Calculated properties

C$_{10}$H$_{8}$Br$_{2}$CuN$_{2}$ in C2/c
functional: r²SCAN+rVV10
dE_g/dP: -16.1 meV/GPa
calculated derivative of the band gap with respect to ln V: 0.24 eV
calculated direct-gap volume deformation potential a$_{V}$: 0.80 eV
fractional change in magnetic moment per fractional change in volume: 0.03
modulus of hydrostatic compression: 14.7 GPa

In$_{3}$Ga$_{2}$BSb$_{6}$ in P3m1, (11$\bar{2}$0) in-plane biaxial strain of +1%
functional: PET-OMat-S (machine-learned potential)
E(ε) − E(0): 1.523 meV/atom
half-trace of the in-plane stress tensor (compression negative): 0.783 GPa

MnPd$_{4}$Zn$_{3}$ in Pmmm
functional: r²SCAN
Mn local moment: 4.16 Bohr magnetons

Ba$_{2}$PuHfO$_{6}$ in R$\bar{3}$
functional: r²SCAN+U
closest Hf–O contact distance: 2.09 angstrom
closest Pu–O contact distance: 2.23 angstrom
closest Ba–O contact distance: 2.77 angstrom

KBOF$_{2}$ in P2$_{1}$/c, vacant F site, atomic position 4e: 0.49, 0.65, 0.07
functional: r²SCAN with HSE06 band edges
remark: further charges may be stable
(1+/0) donor level above the valence band: 5.88 eV
(1+/0) donor level below the conduction band: 2.23 eV
(0/1-) acceptor level above the valence band: 7.07 eV
(0/1-) acceptor level below the conduction band: 1.04 eV

VMoCrMn in F-43m
functional: r²SCAN
total magnetic moment per atom: 0.09 μ_B/atom

(001) ordered GeSe$_{0.875}$S$_{0.125}$ surface in P$\bar{1}$, top layer 4 Ge, then Se$_{3}$S, from the bulk band edges
functional: HSE
valence band maximum below the vacuum level: 4.99 eV

C$_{10}$H$_{8}$N$_{2}$Se in P$\bar{1}$
functional: r²SCAN+rVV10
zz component of the Se electric-field-gradient tensor in its principal axis system: -53.4 ×10²¹ V/m²
asymmetry parameter η of the Se EFG tensor: 0.62

Ti$_{3}$Mo$_{2}$Pt in P4/mmm, under 6 GPa pressure
functional: PET-OMat-S (machine-learned potential)
minimum optical phonon frequency ω$_{min}$ at the Γ point (imaginary modes negative): 65.15 cm⁻¹

crystalline borazine (BNH$_{2}$), under 1 GPa pressure
functional: HSE06+D3(BJ)
calculated bandgap: 6.16 eV

YAlO$_{3}$ in Pnma, Y interstitial, Δμ at the growth limit of lowest defect ΔH$_{f}$
functional: r²SCAN with HSE06 band edges
defect formation energy ΔH$_{D}$,q (q = -3, E$_{F}$ = E$_{V}$): 33.70 eV

(103) ZnIn$_{2}$SnP$_{4}$ surface in I$\bar{4}$2m
functional: r²SCAN+rVV10
surface energy γ: 0.98 J/m2